First-principles data

Task: estimate the DFT-r2SCAN result for KCuS2 (space group C2/c).
Answer: total spin moment per formula unit 0.00 μB

Task: estimate the DFT-r2SCAN result for Mn2Cu4GaAl (space group P4/mmm).
Answer: total magnetic moment 7.70 μB per formula unit